Computed values

PBE+U predicts that GdTl9Se2Te4 [I4/m] has a unit cell volume of 1092 Å³ and a number of formula units Z of 2. r²SCAN+D3(BJ)-ATM predicts that La4PtO8 (lanthanum platinum oxide) [Cmmm] has a unit cell volume (26 atoms) of 373.9 Å³. r2SCAN gives Hf3Ta2Ge3C [C2/m] a unit cell volume (Z = 4) of 578.5 Å³ and a volume per atom of 16.07 Å³. PBEsol gives ZnPb3S2Se2 [Pmm2] a volume of the unit cell of 201.2 Å³ and a number of formula units Z of 1. MS2 predicts that AuGeAs [R3m] has a unit-cell volume (hexagonal axes) of 213.5 Å³ and a number of formula units Z of 3. r2SCAN predicts that NaCuS2 (sodium copper sulfide) [C2/m] has a volume of the unit cell of 166.5 Å³, a number of atoms in the cell of 8 and a volume per atom of 20.81 Å³. r2SCAN gives Ag3B5O9 [P212121] a cell volume of 698.4 Å³ and a number of atoms in the cell of 68. PBEsol gives Cd4HgSe5 [R3m] a cell volume (hexagonal axes) of 852.1 Å³ and a number of formula units Z of 3. rev-vdW-DF2 gives Mo3WTe8 (molybdenum tungsten telluride) [P-6m2] a cell volume of 349.4 Å³ and a number of formula units Z of 1. rVV10 predicts that gold(I) iodide [C2/m] has a unit cell volume (Z = 4) of 286.5 Å³. PBEsol predicts that the La-In compound LaIn3 [Pm-3m] has a volume of the conventional unit cell of 103.5 Å³ and a number of formula units Z of 1. WC predicts that AuAgF6 (gold silver fluoride) [R-3] (remark: doubtful: it relaxed to a cell whose proportions differ from the given one's by over 8%) has a cell volume (hexagonal axes, 24 atoms) of 332.3 Å³.